First-principles data

Task: estimate the r²SCAN+U and HSE06 result for CaLaFeWO6 (P1, triclinic).
Answer: strongest infrared line 585 cm-1, strongest infrared line's intensity 1098 km/mol, total infrared intensity 10044 km/mol and highest polar longitudinal frequency 765 cm-1

Task: estimate the r²SCAN result for Sm(OH)2Cl (Pnma).
Answer: strongest infrared line 574 cm-1, strongest infrared line's intensity 576 km/mol, total infrared intensity 2894 km/mol and highest polar longitudinal frequency 3734 cm-1

Q: What does r²SCAN+rVV10 and r²SCAN give for In2Te2S (Imm2, orthorhombic)?
A: The strongest infrared line is 333 cm-1, the strongest infrared line's intensity is 473 km/mol, the total infrared intensity is 1128 km/mol and the highest polar longitudinal frequency is 359 cm-1.

Task: estimate the r²SCAN result for DyNbO4 (I41/a).
Answer: strongest infrared line 644 cm-1, strongest infrared line's intensity 3029 km/mol, total infrared intensity 6262 km/mol and highest polar longitudinal frequency 830 cm-1

Q: What does r²SCAN give for HgSO4 (Pmn21, orthorhombic)?
A: The strongest infrared line is 997 cm-1, the strongest infrared line's intensity is 1511 km/mol, the total infrared intensity is 4296 km/mol and the highest polar longitudinal frequency is 1188 cm-1.

Q: What does r²SCAN give for CaBiO2F (P21/m, monoclinic)?
A: The strongest infrared line is 291 cm-1, the strongest infrared line's intensity is 825 km/mol, the total infrared intensity is 3093 km/mol and the highest polar longitudinal frequency is 661 cm-1.

Q: What does r²SCAN give for Li8SiO6 (P63cm, hexagonal)?
A: The strongest infrared line is 500 cm-1, the strongest infrared line's intensity is 1770 km/mol, the total infrared intensity is 7264 km/mol and the highest polar longitudinal frequency is 991 cm-1.